Simulation summary

We ran r2SCAN on Ba4Ti3O10 (Fmm2, orthorhombic) and found that its band center of the strongest IR absorption is 226 cm⁻¹, its intensity of the strongest infrared line is 4207 km/mol, its summed IR intensity ΣI_IR is 24932 km/mol and its highest polar longitudinal optical phonon frequency is 675 cm⁻¹.